First-principles data

crystal	symmetry	theory	result
Pt8AlSnGe6	Pm, monoclinic	r²SCAN	cell volume V 267.2 Å³; number of formula units Z 1
AlB3Sb4	R3m, rhombohedral	SevenNet-0 (machine-learned potential)	cell volume V (hexagonal axes, 24 atoms) 493.9 Å³